First-principles data

Within r²SCAN, TiGe2 [I4/mmm] is found to have a unit-cell volume of 96.37 Å³, a number of formula units Z of 2 and a volume per atom of 16.06 Å³.

Within rev-vdW-DF2, SnPdSe4 [P2/m] is found to have a unit-cell volume (Z = 1) of 135.1 Å³.